{"formula": "MgNiSi2", "sg": "P21/m", "xc": "r2SCAN", "resistivity temperature coefficient α at room temperature [% per K]": 0.39, "ρ(77 K) [micro-ohm cm]": 1.5, "ρ_wire (8 nm, 300 K, best of three axes) [micro-ohm cm]": 18, "electronic mean free path λ at room temperature weighted by contribution to the current [nm]": 12, "Drude relaxation time at room temperature [fs]": 13, "κe (Wiedemann–Franz, 300 K) [W/mK]": 58}
{"formula": "hexagonal CaPd5", "sg": "P6/mmm, no. 191", "xc": "r2SCAN", "resistivity temperature coefficient α at room temperature [% per K]": 0.35, "ρ(77 K) [micro-ohm cm]": 4.1, "ρ_wire (8 nm, 300 K, best of three axes) [micro-ohm cm]": 23, "electronic mean free path λ at room temperature weighted by contribution to the current [nm]": 6.1, "Drude relaxation time at room temperature [fs]": 9.5, "κe (Wiedemann–Franz, 300 K) [W/mK]": 36}
{"formula": "hexagonal Mg2Ni", "xc": "r2SCAN", "resistivity temperature coefficient α at room temperature [% per K]": 0.36, "ρ(77 K) [micro-ohm cm]": 3.2, "ρ_wire (8 nm, 300 K, best of three axes) [micro-ohm cm]": 28, "electronic mean free path λ at room temperature weighted by contribution to the current [nm]": 8.3, "Drude relaxation time at room temperature [fs]": 15, "κe (Wiedemann–Franz, 300 K) [W/mK]": 38}
{"formula": "tetragonal Hf2Zn", "sg": "I4/mmm, no. 139", "xc": "PBEsol with spin–orbit coupling", "resistivity temperature coefficient α at room temperature [% per K]": 0.35, "ρ(77 K) [micro-ohm cm]": 6.2, "ρ_wire (8 nm, 300 K, best of three axes) [micro-ohm cm]": 39, "electronic mean free path λ at room temperature weighted by contribution to the current [nm]": 4.1, "Drude relaxation time at room temperature [fs]": 8.5, "κe (Wiedemann–Franz, 300 K) [W/mK]": 22}
{"formula": "cubic Ti2Rh6B", "sg": "Fm-3m, no. 225", "xc": "r2SCAN", "resistivity temperature coefficient α at room temperature [% per K]": 0.37, "ρ(77 K) [micro-ohm cm]": 2.5, "ρ_wire (8 nm, 300 K, best of three axes) [micro-ohm cm]": 29, "electronic mean free path λ at room temperature weighted by contribution to the current [nm]": 7.1, "Drude relaxation time at room temperature [fs]": 13, "κe (Wiedemann–Franz, 300 K) [W/mK]": 42}
{"formula": "tetragonal Ag4Zn5", "sg": "I4/mmm, no. 139", "xc": "r2SCAN", "resistivity temperature coefficient α at room temperature [% per K]": 0.35, "ρ(77 K) [micro-ohm cm]": 1.1, "ρ_wire (8 nm, 300 K, best of three axes) [micro-ohm cm]": 15, "electronic mean free path λ at room temperature weighted by contribution to the current [nm]": 16, "Drude relaxation time at room temperature [fs]": 11, "κe (Wiedemann–Franz, 300 K) [W/mK]": 130}
{"formula": "cubic VWMo2", "sg": "Fm-3m, no. 225", "xc": "r2SCAN", "resistivity temperature coefficient α at room temperature [% per K]": 0.39, "ρ(77 K) [micro-ohm cm]": 0.42, "ρ_wire (8 nm, 300 K, best of three axes) [micro-ohm cm]": 15, "electronic mean free path λ at room temperature weighted by contribution to the current [nm]": 19, "Drude relaxation time at room temperature [fs]": 20, "κe (Wiedemann–Franz, 300 K) [W/mK]": 170}
{"formula": "Pd2PtAg", "sg": "Cmmm", "xc": "PBEsol with spin–orbit coupling", "resistivity temperature coefficient α at room temperature [% per K]": 0.35, "ρ(77 K) [micro-ohm cm]": 1.7, "ρ_wire (8 nm, 300 K, best of three axes) [micro-ohm cm]": 12, "electronic mean free path λ at room temperature weighted by contribution to the current [nm]": 8.8, "Drude relaxation time at room temperature [fs]": 16, "κe (Wiedemann–Franz, 300 K) [W/mK]": 76}